{"compound": "1H-CaAlSi", "space_group": "P-6m2", "system": "element: Ca", "method": "r2SCAN+rVV10", "main component V_zz of the calcium EFG tensor [10²¹ V/m²]": 0.68, "EFG asymmetry parameter η at Ca": 0.00, "magnitude of the ⁴³Ca quadrupole coupling constant (QCC) [MHz]": 0.67, "ν_NQR of the highest-frequency ⁴³Ca line [MHz]": 0.14}